Calculated properties

When Zr2Cr4Ni3C3 (C2/c) is calculated with DFT-r2SCAN, the ⟨V_Bader⟩(Zr) is 12.7 Å3, the ⟨V_Bader⟩(Cr) is 9.6 Å3, the ⟨V_Bader⟩(Ni) is 15.2 Å3 and the ⟨V_Bader⟩(C) is 10.4 Å3.
When Fe4GaSb12 (Im-3) is calculated with DFT-r2SCAN, the ⟨V_Bader⟩(Fe) is 13.5 Å3, the ⟨V_Bader⟩(Ga) is 22.0 Å3 and the ⟨V_Bader⟩(Sb) is 26.3 Å3.
We ran r2SCAN+rVV10 on TiK2Te2S (C2/c) and found that its ⟨V_Bader⟩(K) is 23.0 Å3, its ⟨V_Bader⟩(Ti) is 11.3 Å3, its ⟨V_Bader⟩(Te) is 50.4 Å3 and its ⟨V_Bader⟩(S) is 39.6 Å3.
We ran r2SCAN+rVV10 on Ga2HgBr6 (C2/c) and found that its ⟨V_Bader⟩(Hg) is 35.4 Å3, its ⟨V_Bader⟩(Ga) is 13.1 Å3 and its ⟨V_Bader⟩(Br) is 38.3 Å3.
When CrZrAs (P-62m) is calculated with DFT-r2SCAN, the ⟨V_Bader⟩(Zr) is 15.0 Å3, the ⟨V_Bader⟩(Cr) is 13.5 Å3 and the ⟨V_Bader⟩(As) is 21.8 Å3.
We ran DFT-r2SCAN on In5Pd3Mg2 (Cmc2_1) and found that its ⟨V_Bader⟩(Mg) is 6.9 Å3, its ⟨V_Bader⟩(Pd) is 25.0 Å3 and its ⟨V_Bader⟩(In) is 22.8 Å3.
We ran DFT-r2SCAN on Sn4As3P (P4/mmm) and found that its ⟨V_Bader⟩(Sn) is 21.3 Å3, its ⟨V_Bader⟩(As) is 25.3 Å3 and its ⟨V_Bader⟩(P) is 24.5 Å3.
When HoNiB4 (I4/mmm) is calculated with DFT-r2SCAN, the ⟨V_Bader⟩(Ho) is 13.8 Å3, the ⟨V_Bader⟩(Ni) is 11.2 Å3 and the ⟨V_Bader⟩(B) is 8.6 Å3.
We ran r2SCAN+rVV10 on KRb2SbBr6 (P2_1/c) and found that its ⟨V_Bader⟩(Rb) is 29.5 Å3, its ⟨V_Bader⟩(K) is 21.1 Å3, its ⟨V_Bader⟩(Sb) is 20.2 Å3 and its ⟨V_Bader⟩(Br) is 43.5 Å3.
We ran DFT-r2SCAN on RhRu5V2 (I4/mmm) and found that its ⟨V_Bader⟩(V) is 9.1 Å3, its ⟨V_Bader⟩(Ru) is 14.9 Å3 and its ⟨V_Bader⟩(Rh) is 15.0 Å3.
We ran DFT-r2SCAN on Hf2CrNi9 (P4/mmm) and found that its ⟨V_Bader⟩(Hf) is 11.8 Å3, its ⟨V_Bader⟩(Cr) is 10.0 Å3 and its ⟨V_Bader⟩(Ni) is 12.4 Å3.
We ran DFT-r2SCAN on scheelite-type VScO4 (I4_1/a) and found that its ⟨V_Bader⟩(Sc) is 8.3 Å3, its ⟨V_Bader⟩(V) is 6.7 Å3 and its ⟨V_Bader⟩(O) is 11.9 Å3.
When Al2Pt2Y (P4/nmm) is calculated with DFT-r2SCAN, the ⟨V_Bader⟩(Y) is 15.4 Å3, the ⟨V_Bader⟩(Pt) is 30.9 Å3 and the ⟨V_Bader⟩(Al) is 6.8 Å3.
When GdI3O9 (P2_1/c) is calculated with DFT-r2SCAN, the ⟨V_Bader⟩(Gd) is 14.2 Å3, the ⟨V_Bader⟩(I) is 16.4 Å3 and the ⟨V_Bader⟩(O) is 15.1 Å3.
When In5RhLa3 (P-62m) is calculated with DFT-r2SCAN, the ⟨V_Bader⟩(La) is 24.8 Å3, the ⟨V_Bader⟩(Rh) is 24.6 Å3 and the ⟨V_Bader⟩(In) is 28.5 Å3.
We ran DFT-r2SCAN on Na3AuGe4 (Pmmn) and found that its ⟨V_Bader⟩(Na) is 10.6 Å3, its ⟨V_Bader⟩(Au) is 31.4 Å3 and its ⟨V_Bader⟩(Ge) is 31.4 Å3.